trigonal As₂CaLaPd₂ (P3̄m1) by optB88-vdW → conventional cell volume 134.2 Å³, number of atoms in the cell 6, volume per atom 22.37 Å³
CdZn2S2Se (I-4m2) by r²SCAN → volume of the conventional unit cell (Z = 2) 269.7 Å³, volume per atom 22.48 Å³
bcc Ta by r²SCAN → unit cell volume (2 atoms) 36.30 Å³, volume per atom 18.15 Å³
tetragonal AlTe₂Tl (I4/mcm) by r²SCAN → volume of the conventional unit cell 512.3 Å³, number of atoms in the cell 16
orthorhombic AlS₆Ti₂Tl (Pmm2) by GGA-PBEsol → unit cell volume (Z = 1) 240.7 Å³
α-BeI₂ by PET-OMAD-S+D3(BJ) (machine-learned potential) → volume of the conventional unit cell 359.5 Å³, number of atoms in the cell 12, volume per atom 29.95 Å³
monoclinic ordered Si₀.₅Ge₂.₅P₄ (Pm) by PET-OMAD-S (machine-learned potential) → cell volume V 308.7 Å³, number of atoms in the cell 14, volume per atom 22.05 Å³
monoclinic AlB₅C₃Mg (Pm) by HSE06 → volume of the unit cell 89.90 Å³, number of formula units Z 1
cubic PZr by LDA → unit-cell volume (Z = 4) 140.8 Å³
orthorhombic BiO₅RbSr₂ (Immm) by HSE06 → conventional cell volume 309.8 Å³, number of formula units Z 2, volume per atom 17.21 Å³
trigonal Br₆CdZr (P3̄1c) by r2SCAN+D4 → volume of the unit cell (16 atoms) 520.0 Å³
Ti4Cu (I4/mmm) by HSE06 → unit cell volume (Z = 2) 161.9 Å³
LaTaO4 (I41/a) by HSE06 → volume of the conventional unit cell 338.8 Å³, number of atoms in the cell 24, volume per atom 14.11 Å³
Ta3Ru8Sn5 (Cm) by r²SCAN → volume of the conventional unit cell 529.6 Å³, number of atoms in the cell 32, volume per atom 16.55 Å³
Cu6In3Al2GaO12 (P-31m) by GGA-PBE → unit cell volume 298.4 Å³, number of atoms in the cell 24
monoclinic Au₃C₆Cs₂K (C2/m) by GGA-PBEsol (remark: doubtful: it relaxed to a cell whose proportions differ from the given one's by over 8%) → unit cell volume 651.9 Å³, number of formula units Z 2